Computed values

Bi2GeS4 (space group R-3m), Bi vacancy, in the growth that favours it most
functional: r2SCAN+rVV10 with HSE06 band edges
remark: further charges may be stable; By its imaginary polar vibration the perfect crystal would distort at 0 K, and these numbers are for the undistorted form
formation energy with Fermi level at valence band top (charge +3): 0.39 eV
formation energy with Fermi level at valence band top (charge +2): 0.80 eV
formation energy with Fermi level at valence band top (charge +1): 1.25 eV
formation energy with Fermi level at valence band top (charge 0): 2.41 eV
formation energy with Fermi level at valence band top (charge -3): 2.52 eV